Calculated properties

[DFT (PBE)] cubic Laves phase LuAl2 (Fd-3m): cell volume V = 465.6 Å³, number of formula units Z = 8